DFT results

Crystal; Space group; System; Method; Result
YAuAl intermetallic; Pnma, orthorhombic; Ga_Au, sublattice concentration 1/8; r²SCAN; DOS near EF (about ±0.4 eV) 0.456 states/eV per atom
titanium aluminum bismuth arsenide (Ti₁₅Al₆Bi₂As); Fmmm, orthorhombic; -; r²SCAN+D3(BJ)+SOC; DOS near EF (about ±0.4 eV) 0.817 states/eV per atom
Sn₃ZrS₆Te₂; P3m1, trigonal; -; rVV10; "DOS near EF (about ±0.4 eV) 0.256 states/eV per atom; isotropic shear modulus μ (Hill approximation) 16.05 GPa; Hill-averaged Young's modulus 41.69 GPa; elastic stiffness constant C11 87.05 GPa; elastic stiffness constant C12 36.14 GPa; elastic stiffness constant C13 16.43 GPa"
Pd8AuSn2; Immm; neutral Pd vacancy (next to 2 Au, 8 Pd and 2 Sn), 33-atom cell; HSE06; DOS near EF (about ±0.4 eV) 0.283 states/eV per atom